| compound | symmetry | case | observed | method | remark | result |
|---|---|---|---|---|---|---|
| CeSi3N5 | P212121, No. 19 | - | - | DFT-r2SCAN | - | n-type DOS effective mass 33 m₀; effective density of states at the conduction band edge at 300 K 4.8e+21 cm^-3; energy separation to the next conduction band of the same spin 0.00 eV; separation between the spin-up and spin-down conduction band minima 0.77 eV; hole density-of-states effective mass 29 m₀; effective density of states in the valence band at 300 K 3.8e+21 cm^-3 |
| CsCl-type CoFe | - | - | ordered moment 2.9 μB (for Fe), ordered moment 1.8 μB (ordered CsCl type, for Co, approximate) | DFT-r2SCAN | - | on-site magnetic moment m_Fe 3.09 Bohr magnetons; on-site magnetic moment m_Co 1.96 Bohr magnetons |
| Rh3HfSc2Ge3 | Amm2, No. 38 | - | - | DFT-r2SCAN | - | L* 73; a* coordinate in CIELAB color space 2; CIELAB b* -3; C* 3 |
| C4H16B5NO11 | P1 | +0.75% biaxial strain in the (001) plane | - | rVV10 | doubtful: the cell isn't fully relaxed | hole effective mass mh* harmonically averaged over directions 8.182 m₀; strain energy per atom 0.151 meV/atom; mean biaxial stress (tension positive) 0.316 GPa |
| Zr2IrZn | Amm2 | 193Ir Mössbauer spectrum | - | DFT-r2SCAN | - | Ir Mössbauer isomer shift with respect to iridium metal 2.06 mm/s |
| C3H3Cu3I3N3 | Pnma, No. 62 | - | - | r2SCAN+rVV10 | - | effective electron mass in the b direction 3.3 m₀; electron effective mass along a 8.4 m₀; electron mass parallel to the c-axis 9.2 m₀ |
| Ag4Sc | I4/m, No. 87 | - | - | DFT-r2SCAN | - | product of resistivity and electron mean free path along the least favourable axis 17.0 ×10⁻¹⁶ Ω m² |
| AuMg3Ba | P21/m, No. 11 | - | - | DFT-r2SCAN | - | volume 27.2 A^3/atom |
| Ca2Pd2Cu | Fdd2 | (100) surface, 4.8 Å film | - | vdW-DF-cx | - | DOS within ~0.2 eV of EF 0.312 states/eV per atom |
| ZrCaTeO6 | P312, No. 149 | N_O, 1 in 18 | - | DFT-PBEsol | - | net spin magnetisation per cell 1 Bohr magnetons; largest local spin magnetic moment μ_spin 0.669 Bohr magnetons |
| In7Pt2Y | I4/mmm, No. 139 | - | - | DFT-r2SCAN | - | mean Y Bader volume 17.6 Å^3; mean Pt Bader volume 25.4 Å^3; mean In Bader volume 23.4 Å^3 |
| MnGdB4 | Pbam, No. 55 | - | - | DFT-r2SCAN | - | magnitude of CQ(Mn) 45.2 MHz; frequency of the uppermost Mn NQR line 12.5 MHz |